Simulation summary

compound, symmetry, method, remark, total energy with respect to the P-43m structure [meV/atom]
AuSnSb, P3m1, PBEsol, doubtful, -43.47